Simulation summary

huanzalaite (MgWO4) was studied in r2SCAN+U, where its density equals 6.89 g/cm^3 and its ΔE vs. competing phases equals -100 meV atom⁻¹. In experiments on MgWO4 (P2/c), the density is 6.89 g/cm³.
Within r2SCAN+rVV10, orthorhombic GeTe2 (Ibam) is found to have a reflectance at 450 nm of 34 %, a reflectance at 550 nm of 33 %, a reflectance at 633 nm of 32 % and a reflectance at 650 nm of 32 %.
Within DFT-r2SCAN, the 189Os Mössbauer resonance in double perovskite Ca2InOsO6 is found to have an osmium isomer shift δIS (rel. to Ir-189 source) of -0.03 mm/s.
hexagonal HfMn2 (P63/mmc) was studied in r2SCAN+DMFT at 600 K with a fixed double counting, where its relative change in ρ at one-tenth of the assumed scattering rate equals 24 %, its S²σ (paramagnetic, DMFT, T = 600 K) equals 0.1 μW/(cm K²) and its electronic contribution to the thermal conductivity of the paramagnetic phase at 600 K (DMFT) equals 11.8 W/m·K.
Within DFT-PBEsol, orthorhombic BaSr2O3 (Immm) (remark: without LO-TO splitting) is found to have a highest optical phonon frequency at Γ of 482 1/cm.
Within DFT-r2SCAN, Mg4AuIn2 (I4/mmm) is found to have a reflectance at 450 nm of 74 %, a reflectance at 550 nm of 77 %, a reflectance at 633 nm of 81 % and a reflectance at 650 nm of 81 %.
Within DFT-HSE06, Al_{Ga}–Al_{Ga} in GaN is found to have a pair binding energy for EF at the VBM (> 0 is attractive) of -0.01 eV, a pair binding energy for EF at midgap (> 0 is attractive) of -0.01 eV, a pair binding energy for EF at the CBM (> 0 is attractive) of -0.01 eV and a pair binding energy for neutral defects (> 0 is attractive) of -0.01 eV.
Within r2SCAN+rVV10, hexagonal MnCuGa (P63/mmc) is found to have a B0 of 119 GPa.